LDA predicts that CaLi4P2 in Cmmm (remark: doubtful: it includes the strain energy of another functional's geometry) has a formation energy of -0.66 eV/atom.
PET-OMAD-S (machine-learned potential) predicts that Ca4LaYSe6 in C2/m has a formation energy of -1.96 eV/atom.